Ca2Zr2N3 (R-3m), spin-orbit: if heavy by phonons alone in r2SCAN, at 300 K => phonon-limited electrical resistivity at 300 K (r2SCAN, including any spin-orbit correction) 15.98 uOhm cm, electron MFP at 300 K (r²SCAN, incl. SOC correction if any) 15.7 nm